We ran GGA-PBEsol on Zn$_{2}$HgMgO$_{4}$ (Pm, no. 6) and found that its conventional cell volume is 104.9 Å³, its number of formula units Z is 1 and its volume per atom is 13.12 Å³.

When nickel (I4/mmm, no. 139) is calculated with PET-OMat-S (machine-learned potential), the volume of the unit cell is 21.72 Å³, the number of atoms in the cell is 2 and the volume per atom is 10.86 Å³.

When Nb$_{2}$Al$_{2}$Pb$_{3}$BaO$_{12}$ (I4mm, no. 107) is calculated with r²SCAN+rVV10, the volume of the conventional unit cell is 491.6 Å³ and the number of formula units Z is 2.

We ran r²SCAN on PuCuAsO (P4/nmm) and found that its unit cell volume (8 atoms) is 127.8 Å³.

When CsCN (Pmmn) is calculated with HSE, the unit cell volume is 191.6 Å³ and the number of formula units Z is 2.

When ZrTl$_{2}$Ge$_{3}$O$_{9}$ (P6$_{3}$/m, no. 176) is calculated with HSE, the volume of the conventional unit cell is 478.5 Å³, the number of formula units Z is 2 and the volume per atom is 15.95 Å³.

We ran PET-MAD-S 1.6+D3(BJ) (machine-learned potential) on C$_{4}$H$_{9}$N$_{5}$ (C2/c, no. 15) and found that its unit cell volume is 1233 Å³ and its number of formula units Z is 8.

When 6H-carborundum (P6$_{3}$mc, no. 186) is calculated with LDA, the conventional cell volume is 122.4 Å³ and the number of formula units Z is 6.

We ran r²SCAN on alpha-manganese monosulfide and found that its cell volume V (8 atoms) is 138.0 Å³.

When MnMo6Te6 (C2/m) is calculated with r²SCAN+rVV10, the cell volume V is 647.7 Å³ and the number of atoms in the cell is 26.

When SnSrAs$_{2}$O$_{6}$ (R$\bar{3}$, no. 148) is calculated with r²SCAN, the unit-cell volume (hexagonal axes) is 433.2 Å³ and the number of atoms in the cell is 30.

We ran r²SCAN on IrCs$_{4}$S$_{2}$O$_{2}$ (P$\bar{1}$, no. 2) and found that its unit cell volume (9 atoms) is 272.0 Å³.

When V$_{2}$HO (R$\bar{3}$m, no. 166) is calculated with r²SCAN, the unit cell volume (hexagonal axes, Z = 3) is 100.1 Å³.

When Al$_{3}$Ru (C2/c, no. 15) is calculated with HISS, the conventional cell volume is 237.3 Å³, the number of formula units Z is 4 and the volume per atom is 14.83 Å³.

When ZrSi$_{2}$O$_{6}$ (C222, no. 21) is calculated with r²SCAN, the volume of the unit cell (18 atoms) is 306.7 Å³ and the volume per atom is 17.04 Å³.

We ran WC on RhMoNbTa (F$\bar{4}$3m, no. 216) and found that its volume of the unit cell is 256.5 Å³ and its number of atoms in the cell is 16.

When LuFe4B3O10 (Cm) is calculated with PBE+U, the cell volume V is 384.1 Å³ and the number of atoms in the cell is 36.

We ran r²SCAN on PdCo$_{2}$Ti$_{3}$ (P4/mmm, no. 123) and found that its unit cell volume is 84.42 Å³ and its number of atoms in the cell is 6.

When monoclinic perovskite bismuth manganese trioxide (C2/c, no. 15) is calculated with r²SCAN+U, the conventional cell volume is 492.8 Å³, the number of formula units Z is 8 and the volume per atom is 12.32 Å³.

We ran PET-OMat-S (machine-learned potential) on ZrHf$_{3}$O$_{8}$ (P$\bar{4}$m2, no. 115) and found that its volume of the unit cell is 135.9 Å³, its number of formula units Z is 1 and its volume per atom is 11.32 Å³.

We ran rev-vdW-DF2 on PdSeS (P2$_{1}$/c, no. 14) and found that its unit cell volume (Z = 4) is 245.3 Å³.

When CdLaPd2 (R-3m) is calculated with MACE-MPA-0 (machine-learned potential), the unit cell volume (hexagonal axes, Z = 3) is 272.7 Å³.

We ran WC on PdPb (Cmcm) and found that its unit cell volume is 172.6 Å³ and its number of formula units Z is 4.

We ran r²SCAN on Al$_{6}$PtSr$_{4}$O$_{12}$ (I$\bar{4}$3m, no. 217) and found that its unit cell volume is 803.2 Å³, its number of formula units Z is 2 and its volume per atom is 17.46 Å³.

When InGa3N3As (Amm2) is calculated with MACE-MPA-0 (machine-learned potential), the unit cell volume (Z = 2) is 244.4 Å³ and the volume per atom is 15.28 Å³.

When CdKCsBr$_{4}$ (P2$_{1}$/m, no. 11) is calculated with r²SCAN+rVV10, the conventional cell volume (Z = 2) is 520.2 Å³.

We ran SevenNet-l3i5 (machine-learned potential) on In$_{3}$AlP$_{2}$Bi$_{2}$ (R3m, no. 160) and found that its unit cell volume (hexagonal axes) is 748.2 Å³ and its number of formula units Z is 3.

We ran r²SCAN on Ga$_{2}$Au$_{2}$Ni (P3m1, no. 156) and found that its cell volume V is 83.05 Å³, its number of formula units Z is 1 and its volume per atom is 16.61 Å³.

We ran r²SCAN on Pd6Se (R-3m) and found that its unit cell volume (hexagonal axes, Z = 3) is 323.1 Å³.

We ran r²SCAN on SbO$_{5}$P (C2/c, no. 15) and found that its unit cell volume (Z = 4) is 348.9 Å³ and its volume per atom is 12.46 Å³.

We ran r²SCAN on MoV$_{2}$O$_{6}$ (P4$_{2}$/mnm, no. 136) and found that its unit cell volume (18 atoms) is 185.6 Å³.

When Ti$_{2}$GeSi$_{3}$ (P4/nmm, no. 129) is calculated with GGA-PBEsol, the cell volume V is 172.5 Å³, the number of formula units Z is 2 and the volume per atom is 14.38 Å³.